DFT results

## crystalline Cu gate on ZrO2, with 4.5 O/nm² at the interface
r2SCAN results
remark: a learned potential made the glass; this method failed its lab check
effective work function: 5.417 eV